First-principles data

derived from the RPA on formation and cohesion (on r2SCAN's orbitals) gives RuAg3S8 (R-3) a random-phase approximation (RPA) formation energy E_f normalized per S atom of -0.21 eV.